First-principles data

HSEsol+SOC predicts that trigonal Ge4 Pb7 Si1 (P3m1) has a unit cell volume of 381.1 Å³, a number of atoms in the cell of 12 and a volume per atom of 31.76 Å³.
DFT (r2SCAN) gives monoclinic Ba2 La1 O6 Ru1 (C2/m) a cell volume V of 313.6 Å³ and a number of atoms in the cell of 20.
DFT (r2SCAN) predicts that monoclinic Pd2 Y1 Zn2 (P21/m) has a unit-cell volume of 177.3 Å³ and a number of atoms in the cell of 10.
MACE-MPA-0 (machine-learned potential) predicts that tetragonal Nb1 O2 (I41/amd) has a cell volume (12 atoms) of 154.0 Å³.
revTPSS predicts that CdI2-type GeI2 (remark: it relaxed far from the starting structure) has a unit cell volume of 138.0 Å³, a number of formula units Z of 1 and a volume per atom of 46.00 Å³.
DFT (PBEsol) gives monoclinic Cd4 O1 S3 (Cm) a unit cell volume of 358.4 Å³, a number of formula units Z of 2 and a volume per atom of 22.40 Å³.
DFT (PBEsol) predicts that Pb3NiN2O (P4/mmm) has a conventional cell volume of 118.6 Å³, a number of atoms in the cell of 7 and a volume per atom of 16.94 Å³.
DFT (r2SCAN) gives tetragonal Cd1 Mg2 O4 Zn1 (P4mm) a unit-cell volume of 84.51 Å³, a number of atoms in the cell of 8 and a volume per atom of 10.56 Å³.
PET-OMat-S (machine-learned potential) predicts that tetragonal Rb4 S1 Se1 (P4/mmm) has a volume of the conventional unit cell of 254.0 Å³, a number of formula units Z of 1 and a volume per atom of 42.33 Å³.
r2SCAN+rVV10 predicts that orthorhombic Fe4 Se3 Te1 (Amm2) has a unit cell volume of 355.0 Å³ and a number of formula units Z of 2.
hybrid DFT (HSE06) predicts that rhombohedral C3 Fe4 O1 (R-3m) (remark: doubtful: the cell isn't fully relaxed) has a volume of the unit cell (hexagonal axes) of 220.9 Å³ and a number of atoms in the cell of 24.
DFT (r2SCAN) predicts that monoclinic Al2 Ga3 P5 (C2) has a cell volume V of 407.7 Å³, a number of formula units Z of 2 and a volume per atom of 20.39 Å³.